Computed values

r2SCAN with HSE06 band edges predicts that Sm incorporated on the Cu sublattice in 2H-ScCuO2 (space group #194) (in the growth that favours it most) has a formation energy with Fermi level at valence band top (charge 0) of 5.26 eV. r2SCAN with HSE06 band edges gives Si incorporated on the Sb sublattice in NbBaSbO6 (space group #163) (in the growth that favours it most) (remark: further charges may be stable) a formation energy with Fermi level at valence band top (charge 0) of 2.52 eV and a formation energy with Fermi level at valence band top (charge -1) of 3.98 eV. DFT-r2SCAN predicts that a neutral B vacancy in LiEu4B3N6 (space group Im-3m) (B-rich) has a unrelaxed formation energy of 5.09 eV and a change of net moment of -3 μB. r2SCAN+rVV10 gives Fe4TeSe3 (space group Amm2) an energy above hull of 3 meV/atom, a cohesive energy of 4.10 eV/atom, a density of 5.50 g/cm³ and a formation energy with spin-orbit coupling of -0.306 eV/atom. r2SCAN+SOC predicts that a neutral Zr interstitial in Sn3Zr5N (space group #193) (36-atom cell, from the pure elements) (remark: doubtful: it includes the strain energy of another functional's geometry) has a defect formation energy of 5.21 eV. SevenNet-0 (machine-learned potential) predicts that NiZrSi (space group #12) has a lowest optical phonon at the zone centre (negative if imaginary) of 106.0 cm⁻¹. DFT-r2SCAN gives ZnFeY4 (space group #15) a mean Bader basin volume (Y) of 22.4 Å³, a mean Bader basin volume (Fe) of 29.6 Å³ and a mean Bader basin volume (Zn) of 37.8 Å³. r2SCAN+U predicts that Fe3TlF9 (space group #38) has an energy of formation of -2.52 eV per atom.